- PbN2H6F2 (C2/m, #12): r2SCAN+rVV10 calculated Eg 3.42 eV
- FeCaS2O8 (C2/m, #12): GGA-PBEsol θD^el 456.0 K
- Mg2Cu3Sb (R-3m): r2SCAN+D3(BJ)-ATM electronic density of states near the Fermi level (within about 0.2 eV) 0.253 states/eV per atom
- ordered MoAs0.5P1.5 (Cm, #8): r²SCAN volume per atom 15.3 Å^3/atom